{"formula": "TaHfN2", "sg": "P-6m2", "xc": "PET-OMAD-S (machine-learned potential)", "unit-cell volume [Å³]": 43.42, "number of formula units Z": 1, "volume per atom [Å³]": 10.85}
{"formula": "Ni4ScMg", "sg": "F-43m", "xc": "r2SCAN", "unit cell volume (24 atoms) [Å³]": 312.5, "volume per atom [Å³]": 13.02}
{"formula": "Mo2S3Se", "sg": "P2/m", "xc": "PET-MAD-S 1.6+D3(BJ) (machine-learned potential)", "unit-cell volume (12 atoms) [Å³]": 221.8}
{"formula": "Ti2FeRh2CuAl2", "sg": "P-4m2", "xc": "r2SCAN", "cell volume [Å³]": 108.6, "number of formula units Z": 1}
{"formula": "Am2SrRaO6", "sg": "P21/m", "xc": "r2SCAN", "unit cell volume [Å³]": 329.8, "number of formula units Z": 2}
{"formula": "Au3CuS2", "sg": "C2/c", "xc": "r2SCAN", "unit-cell volume (48 atoms) [Å³]": 1108}
{"formula": "B19 MoRh", "sg": "Pmma", "xc": "BEEF-vdW", "cell volume [Å³]": 59.54, "number of formula units Z": 2}
{"formula": "Tc3Co", "sg": "P63/mmc", "xc": "r2SCAN", "cell volume (8 atoms) [Å³]": 105.2, "volume per atom [Å³]": 13.15}
{"formula": "Sc2Ge", "sg": "P-3m1", "xc": "HSE06+D3(BJ)", "unit cell volume [Å³]": 72.56, "number of formula units Z": 1}
{"formula": "Ni2SrGe2", "sg": "I4/mmm", "xc": "AM05", "unit cell volume (10 atoms) [Å³]": 173.3}
{"formula": "VLiI3", "sg": "P63/mmc", "xc": "MACE-MPA-0 (machine-learned potential)", "remark": "not the ground state", "cell volume (10 atoms) [Å³]": 385.3, "volume per atom [Å³]": 38.53}
{"formula": "CoTi2", "sg": "I4/mcm", "xc": "MACE-MPA-0 (machine-learned potential)", "unit cell volume [Å³]": 176.2, "number of atoms in the cell": 12}
{"formula": "Zn2SnSiO6", "sg": "R3", "xc": "r2SCAN", "unit cell volume (hexagonal axes) [Å³]": 304.0, "number of formula units Z": 3}
{"formula": "tetragonal AuCsBr3 perovskite", "sg": "I4/mmm", "xc": "r2SCAN-L", "unit cell volume [Å³]": 699.6, "number of formula units Z": 4}
{"formula": "MgO", "sg": "F-43m", "xc": "PBEsol", "conventional cell volume [Å³]": 95.70, "number of formula units Z": 4, "volume per atom [Å³]": 11.96}
{"formula": "VRbKF6", "sg": "F-43m", "xc": "PBE", "unit-cell volume (36 atoms) [Å³]": 779.0}